Simulation summary

We ran r2SCAN on Sr3PdAu2 in Cmmm, orthorhombic and found that its mean Bader charge on strontium atoms is 1.34 e, its mean Bader charge on palladium atoms is -1.36 e and its mean Bader charge on gold atoms is -1.33 e.
We ran r2SCAN+rVV10 on Ca2AuSi in R3m, rhombohedral and found that its shear modulus μ is 15.5 GPa, its modulus of elasticity in tension is 40.1 GPa, its negative ratio of transverse to axial strain is 0.29, its mass per unit volume is 4.34 g/cm³, its B is 26.7 GPa and its universal anisotropy index (5G_V/GR + KV/KR − 6) is 3.9.
When kotulskite (palladium monotelluride) in P6_3/mmc, hexagonal is calculated with rev-vdW-DF2, the lowest optical phonon frequency at Γ (imaginary shown as negative) is 85.12 cm-1.
We ran r2SCAN on Ba3Si4H2 in C2/c and found that its shear modulus μ is 19 GPa and its modulus of elasticity in tension is 47 GPa.